Computed values

Formula; Symmetry; System; Method; Result
Li₂CuO₂; Immm; neutral O vacancy (V_O), O-rich; r²SCAN; formation energy 3.58 eV
Rb₂Zn₅P₄; Cmcm; -; r²SCAN shifted to the HSE06 gap; "refractive index at long wavelengths 3.06; electronic permittivity 9.34; refractive index at 589 nm 3.55; birefringence at long wavelengths 0.105; birefringence at 589 nm 0.156; onset of direct absorption at 1 per μm 2.31 eV"
C₉H₂₅IN₃NaO; C2/m; -; r²SCAN+rVV10; calculated least direct gap with spin-orbit coupling 4.57 eV
CaAuIn; P6₃/mmc; -; r²SCAN; "interband ε2 (3 eV) 7.8; interband ε2 (5 eV) 6.7"
MgCuGa; P6̄2m; -; r²SCAN; "interband ε2 (3 eV) 14; interband ε2 (5 eV) 4.2"
MgIn12Sn6; R-3; -; r²SCAN; states at the Fermi level 0.46 per eV per atom
Ag₂CrF₆; P1̄; -; r²SCAN+U; "vibrational free energy (50 K) 43 meV/atom; vibrational free energy (100 K) 39 meV/atom; vibrational free energy (200 K) 21 meV/atom; vibrational free energy (298 K) -6 meV/atom; vibrational free energy (600 K) -129 meV/atom; vibrational free energy (1000 K) -351 meV/atom"
SrPd₁₂B₆; R3̄m; -; r²SCAN; "interband ε2 (0.5 eV) 86; interband ε2 (0.75 eV) 36; interband ε2 (1 eV) 39; interband ε2 (1.25 eV) 30; interband ε2 (1.5 eV) 23; interband ε2 (2 eV) 16"
Mg4Rh2Cu; R-3m; -; r²SCAN; "width of hyperbolic range 0.00 eV; mean interband ε2 from 800 to 2500 nm 40"
triplite-type Cd₂(PO₄)F; -; -; r²SCAN; "mean Bader charge (Cd) 1.46 e; mean Bader charge (P) 3.87 e; mean Bader charge (O) -1.50 e; mean Bader charge (F) -0.78 e"
MgCd₂Se₂S; Cmc2₁; Cd vacancy (V_Cd); r²SCAN+rVV10 with HSE06 band edges; emission width at 300 K (electron capture at charge -1) 0.38 eV
CdZn₅STe₃Se₂; Cm; -; Stillinger-Weber (force field); "transverse speed of sound in a polycrystal 2.365 km/s; elastic Debye temperature 266.6 K"